Calculated properties

ZrLi2KCsSe4 in P2, ε_[100] = -3%, uniaxial | GGA-PBEsol (remark: without LO-TO splitting) | highest Γ-point phonon frequency 439 1/cm
Cu4YCd in F-43m | r²SCAN (remark: without LO-TO splitting) | highest Γ-point phonon frequency 259 1/cm
AlInY2N4 in P3m1 | PET-OMAD-S (machine-learned potential) (remark: without LO-TO splitting) | highest Γ-point phonon frequency 737 1/cm
Ca2N2F in C2/c, +2% biaxial strain in the (001) plane, other dimensions held | PET-OMat-S (machine-learned potential) (remark: without LO-TO splitting) | highest Γ-point phonon frequency 1192 1/cm
Cd2Sn4S3Te3 in P2/m | SevenNet-l3i5 (machine-learned potential) (remark: without LO-TO splitting) | highest Γ-point phonon frequency 222 1/cm
ZnCd3S2Te2 in P3m1, under 1.5 GPa pressure | r²SCAN (remark: without LO-TO splitting) | highest Γ-point phonon frequency 315 1/cm
InGaBi2S2 in Cm | DFT-LDA (remark: without LO-TO splitting) | highest Γ-point phonon frequency 287 1/cm
RhNb in P2/m | r²SCAN (remark: without LO-TO splitting) | highest Γ-point phonon frequency 206 1/cm
WMoZr2Ge4Si4 in C222 | GGA-PBEsol (remark: without LO-TO splitting) | highest Γ-point phonon frequency 400 1/cm
Li2H4O2BrI in Pmm2, ε_[001] = +0.5%, uniaxial | GGA-PBEsol (remark: without LO-TO splitting) | highest Γ-point phonon frequency 3363 1/cm
B2NP in P-4m2, under 4 GPa pressure | GFN1-xTB (tight binding) (remark: without LO-TO splitting) | highest Γ-point phonon frequency 923 1/cm
alpha-GeTe in R3m, -1.6% biaxial strain in the (10-10) plane | r²SCAN (remark: without LO-TO splitting) | highest Γ-point phonon frequency 153 1/cm [experimental value: unstrained GeTe (rhombohedral, R3m): highest zone-centre phonon 140 cm⁻¹ (A1 mode, Raman)]
InCu2TlCl6 in R-3, under 4 GPa pressure | GGA-PBEsol (remark: without LO-TO splitting) | highest Γ-point phonon frequency 312 1/cm
V2Mn2BaO8 in I4_1/acd | r²SCAN+U (remark: without LO-TO splitting) | highest Γ-point phonon frequency 893 1/cm
tetragonal scheelite bismuth vanadate | GGA-PBEsol (remark: without LO-TO splitting) | highest Γ-point phonon frequency 809 1/cm [experimental value: BiVO4 (C2/c): highest zone-centre phonon 820 cm⁻¹ (powder, symmetric V-O stretching, Raman-active modes only, Raman spectroscopy)]
YScMg in I4mm | GGA-PBEsol (remark: without LO-TO splitting) | highest Γ-point phonon frequency 218 1/cm
AlPd2Nb in P4/mmm, under 6 GPa pressure | MACE-MPA-0 (machine-learned potential) (remark: without LO-TO splitting) | highest Γ-point phonon frequency 320 1/cm
Mg3ZnSTe3 in R3m | r²SCAN+D3(BJ)-ATM (remark: without LO-TO splitting) | highest Γ-point phonon frequency 305 1/cm
GaSnTlF6 in P3 | r²SCAN (remark: without LO-TO splitting) | highest Γ-point phonon frequency 546 1/cm
Ba2LaNbO6 in R-3, -0.8% biaxial strain in the (0001) plane | GGA-PBEsol (remark: without LO-TO splitting) | highest Γ-point phonon frequency 763 1/cm
Al7P3Bi2Sb2 in R3m | GGA-PBEsol (remark: without LO-TO splitting) | highest Γ-point phonon frequency 427 1/cm
Cd2CaCs2S4 in C2/m, ε_[100] = -2.4%, uniaxial | r²SCAN (remark: without LO-TO splitting) | highest Γ-point phonon frequency 300 1/cm
YPd2Sn in Fm-3m, at 7.5 GPa | PET-OMAD-S (machine-learned potential) (remark: without LO-TO splitting) | highest Γ-point phonon frequency 194 1/cm
ordered Cd0.5Hg0.5Te in I-42d | r²SCAN (remark: without LO-TO splitting) | highest Γ-point phonon frequency 149 1/cm